DFT results

DFT-PBE predicts that CrNbO4 in Cmmm has a volume of the unit cell (Z = 2) of 132.0 Å³.
optB88-vdW gives WSnS4 in R3m a volume of the unit cell (hexagonal axes, Z = 3) of 370.0 Å³ and a volume per atom of 20.55 Å³.
PET-OMAD-S (machine-learned potential) gives MoYN3 in P21/m a volume of the unit cell of 151.4 Å³, a number of atoms in the cell of 10 and a volume per atom of 15.14 Å³.
MACE-MPA-0 (machine-learned potential) predicts that ordered Sr0.5Ca0.5ZrN2 in Imma has a volume of the unit cell of 450.7 Å³ and a number of atoms in the cell of 32.
DFT-PBE gives NiMnFe2 in P2/m (remark: not the ground state) a volume of the unit cell of 43.50 Å³ and a number of formula units Z of 1.
PET-OMAD-S (machine-learned potential) gives ScAl2BSb4 in P3m1 a volume of the unit cell of 215.5 Å³, a number of formula units Z of 1 and a volume per atom of 26.94 Å³.
SCAN+rVV10 gives ordered CsCl0.5Br0.5 in P4/mmm a volume of the unit cell of 177.9 Å³ and a number of atoms in the cell of 4.
HSEsol gives GaCoRuHf in F-43m a volume of the unit cell of 222.2 Å³ and a number of atoms in the cell of 16.
PET-MAD-S 1.6 (machine-learned potential) predicts that AlTiAs in Fdd2 has a volume of the unit cell of 380.2 Å³, a number of formula units Z of 8 and a volume per atom of 15.84 Å³.
MACE-MPA-0 (machine-learned potential) predicts that Zn3PdRh2 in P4/mmm has a volume of the unit cell of 84.16 Å³ and a number of formula units Z of 1.
DFT-r2SCAN predicts that Pb3K in R-3m has a volume of the unit cell (hexagonal axes, Z = 9) of 1217 Å³.
DFT-HSE06 gives AuKO2 in C2/m a volume of the unit cell (8 atoms) of 136.3 Å³.
DFT-r2SCAN gives Co4Fe in R-3m a volume of the unit cell (hexagonal axes) of 165.4 Å³, a number of atoms in the cell of 15 and a volume per atom of 11.03 Å³.
DFT-r2SCAN predicts that CdNaP in F-43m has a volume of the unit cell (Z = 4) of 259.4 Å³.
DFT-r2SCAN predicts that Al2HgSiSb4 in I-42m has a volume of the unit cell of 476.5 Å³, a number of atoms in the cell of 16 and a volume per atom of 29.78 Å³.
DFT-HSE06 gives La2SrH8 in Immm a volume of the unit cell of 267.5 Å³ and a number of formula units Z of 2.